First-principles data

InGaSSe (space group P63mc, no. 186)
functional: HSE06+D3(BJ)
remark: without LO-TO splitting
highest optical phonon frequency at Γ: 322 cm-1

MgB12C2 (space group C2/c)
functional: r2SCAN shifted to the HSE06 gap
n(0): 2.64
ε_inf: 6.97
n(589 nm): 2.73
Δn (long-wavelength limit): 0.105
birefringence at a wavelength of 589 nm: 0.121
Abbe value: 26

Li2Ni3F8 (space group C2/m, no. 12), temperature: 300, mass of: Ni, mass: 7.0
functional: Boltzmann equation in r2SCAN, with Ni's mass set to 7
mean phonon Γ/ω at room temperature (r2SCAN BTE, atomic mass of one species altered): 1.74 %
relative coherence contribution to the lattice thermal conductivity at room temperature (BTE, r2SCAN, one element's mass changed): 3.79 %
Γ_4ph/Γ_total of heat-carrying phonons at room temperature (r2SCAN, BTE, mass of one element changed): 8.5 %
phonon mean free path at 50% cumulative lattice thermal conductivity at room temperature (BTE, r2SCAN, one element's mass changed): 31.6 nm

RaRuF6 (space group R-3m)
functional: DFT-r2SCAN
electric field gradient V_zz at Ra: 9.08 ×10²¹ V/m²
radium electric field gradient (EFG) asymmetry parameter: 0.01
electric field gradient V_zz at Ru: -26.8 ×10²¹ V/m²
ruthenium electric field gradient (EFG) asymmetry parameter: 0.07
Ru quadrupolar coupling constant C_Q (absolute value): 298 MHz
position of the highest-frequency peak in the ruthenium NQR spectrum: 89.2 MHz